First-principles data

Compound; Symmetry; Method; Volume per atom [Å3/atom]
Ag5Au3Si2; Pmma; r²SCAN; 18